Calculated properties

1. barium copper nitride (Ba₂CuN₂) [I4/mmm, no. 139]: r2SCAN+rVV10 volume of the conventional unit cell (10 atoms) 211.7 Å³, volume per atom 21.17 Å³
2. Fr₂SbAs₂ [C2/m, no. 12]: r²SCAN volume of the conventional unit cell (20 atoms) 912.6 Å³
3. Cu₅Au₂Al intermetallic [I4/mmm, no. 139]: vdW-DF3-opt2 volume of the conventional unit cell 213.9 Å³, number of formula units Z 2
4. InBN₂ [P3m1, no. 156]: LDA volume of the conventional unit cell (4 atoms) 40.18 Å³
5. Sc₈Se₃S₄ [C2/m, no. 12]: r²SCAN volume of the conventional unit cell 591.0 Å³, number of atoms in the cell 30
6. TiSiP₂O [Cc, no. 9]: SevenNet-0 (machine-learned potential) volume of the conventional unit cell (20 atoms) 372.4 Å³
7. potassium tantalum selenide (KTaSe₂) [P6₃/mmc, no. 194]: PBEsol volume of the conventional unit cell (8 atoms) 176.4 Å³
8. SrNi₂Al intermetallic [R3̄m, no. 166]: r²SCAN volume of the conventional unit cell (hexagonal axes) 236.5 Å³, number of formula units Z 3, volume per atom 19.71 Å³
9. AlZrCN [R3m]: MACE-MPA-0 (machine-learned potential) volume of the conventional unit cell (hexagonal axes) 133.5 Å³, number of atoms in the cell 12, volume per atom 11.12 Å³
10. Ga2GeO4 [Ama2]: r²SCAN volume of the conventional unit cell (28 atoms) 411.3 Å³
11. titanium ruthenium oxide (TiRu₃O₈) [P2/m, no. 10]: SevenNet-l3i5 (machine-learned potential) volume of the conventional unit cell (12 atoms) 128.9 Å³
12. cesium silver iodide (Cs₄AgI₃) [Cmmm, no. 65]: HSE06 volume of the conventional unit cell (Z = 2) 957.2 Å³